delta-niobium mononitride by GGA-PBEsol → cell volume V 84.16 Å³, number of formula units Z 4
Li3PS4 (lithium orthothiophosphate) in R3m by r2SCAN meta-GGA → unit cell volume (hexagonal axes) 444.0 Å³, number of atoms in the cell 24
PbZnO3 in R-3 by r2SCAN meta-GGA → unit-cell volume (hexagonal axes) 368.2 Å³, number of formula units Z 6
CrZrHfN3 in P3m1 by GGA-PBEsol (remark: not the ground state) → conventional cell volume 62.82 Å³, number of atoms in the cell 6, volume per atom 10.47 Å³
Ga3Pt5 in Cmmm by r2SCAN meta-GGA → cell volume 237.9 Å³, number of formula units Z 2
CuZrSi2 in P4/nmm by DFT-LDA → volume of the unit cell 118.6 Å³, number of atoms in the cell 8, volume per atom 14.83 Å³
Zn2Mg2STe3 in R3m by r2SCAN meta-GGA → volume of the unit cell (hexagonal axes) 685.6 Å³, number of atoms in the cell 24
HfO2 (hafnium dioxide) in Pca21 by revPBE → cell volume V 139.1 Å³, number of atoms in the cell 12